DFT results

When Co1 Ni1 O6 Sc2 in P2₁/c is calculated with MACE-MPA-0 (machine-learned potential), the VRH shear modulus G is 65.41 GPa, the aggregate Young's modulus Y (VRH) is 173.2 GPa, the isotropic Poisson ratio (VRH) is 0.324, the polycrystalline longitudinal elastic wave velocity vl is 7.064 km s⁻¹, the polycrystalline shear wave velocity is 3.603 km s⁻¹ and the Debye temperature from elastic constants is 557.8 K.
When Tc1 Tl1 Zr2 in P4/mmm is calculated with DFT-r2SCAN, the mean net atomic charge of Zr from Bader analysis is 1.27 e, the mean net atomic charge of Tc from Bader analysis is -1.54 e and the mean net atomic charge of Tl from Bader analysis is -1.01 e.
When Cs2 Hf1 Pm2 Te6 in C2/m is calculated with r²SCAN+rVV10, the closest Hf–Te contact distance is 2.92 Å, the closest Pm–Te contact distance is 3.14 Å and the closest Cs–Te contact distance is 3.76 Å.
When Pd1 Sn1 Zr4 in P4/mcc is calculated with DFT-r2SCAN, the elastic tensor component C11 is 165 GPa, the elastic tensor component C12 is 113 GPa, the elastic tensor component C13 is 74.4 GPa, the elastic tensor component C33 is 206 GPa, the elastic tensor component C44 is 49.0 GPa and the elastic tensor component C66 is 15.9 GPa.
When rock salt-type magnesium oxide (001) covered by cobalt(0001) is calculated with r²SCAN+rVV10 (remark: this method failed a lab check: a work of adhesion's change between two substrates), the interfacial work of separation is 0.97 J m-2, the work of adhesion (limited to the metal's work of cohesion) is 0.97 J m-2 and the wetting angle θ is 128 degrees.
When ZrTiCr4 in P-3m1 is calculated with DFT-r2SCAN, the bulk modulus is 120 GPa.
When Co1 Pt1 Ti2 in P2/m is calculated with DFT-r2SCAN, the electric field gradient Vzz at Co is 3.98 ×10²¹ V/m², the EFG asymmetry parameter η at the Co site is 0.79, the magnitude of CQ(Co) is 40.4 MHz and the highest NQR transition frequency for Co is 8.08 MHz.
When Au1 Y3 Zn2 in P4/mmm is calculated with DFT-r2SCAN, the intensity reflection coefficient at 450 nm is 45 %, the intensity reflection coefficient at 550 nm is 49 %, the intensity reflection coefficient at 633 nm is 48 % and the intensity reflection coefficient at 650 nm is 49 %.
When Ba1 In1 Rh1 Zn1 in R3m is calculated with DFT-r2SCAN, the bulk modulus is 52 GPa.
When Au1 In1 S2 in R-3m is calculated with DFT (LDA), the conduction-band effective mass is 0.19 m₀.
When Al3 La2 Rh1 Si2 Y1 in Amm2 is calculated with DFT-r2SCAN, the ⟨ε2^inter⟩ (800–2500 nm) is 19.
We ran r²SCAN+rVV10 on Ge2 Sb1 Se3 Y6 in C2/m and found that its bandwidth of hyperbolic dispersion is 0.00 eV and its ⟨ε2^inter⟩ (800–2500 nm) is 4.4.
We ran r²SCAN with HSE06 band edges on O vacancy in CaTa2O(P4O13)(P2O7) in C2/m (site 4i at 0.28 0 0.46) (remark: further charges may be stable) and found that its zero-phonon line for hole capture in charge state +1 is 3.59 eV, its reorganization energy for hole capture by the q = +1 defect is 1.58 eV, its mean energy of the phonons coupled to hole capture by a centre of charge +1 is 88 meV, its ΔEb (classical, nonradiative hole capture, q = +1) is 0.64 eV, its luminescence band maximum for radiative capture of a hole by the defect with charge +1 is 2.01 eV and its 300 K emission peak width (FWHM) for capture of a VBM hole by the +1 charge state is 0.91 eV.
When Ca4Ir2Zn3 in C2/m is calculated with DFT-r2SCAN, the ε″ (interband, 0.5 eV) is 55, the ε″ (interband, 0.75 eV) is 45, the ε″ (interband, 1 eV) is 32, the ε″ (interband, 1.25 eV) is 21, the ε″ (interband, 1.5 eV) is 19 and the ε″ (interband, 2 eV) is 12.
We ran DFT-r2SCAN on C2 La1 Mn1 Ru1 in I-4m2 and found that its electric field gradient Vzz at C is -0.44 ×10²¹ V/m² and its EFG asymmetry parameter η at the C site is 0.86.
We ran DFT-r2SCAN on Ca4 Ge1 Sb1 in C2/c and found that its atomic volume is 31.5 Å³ per atom.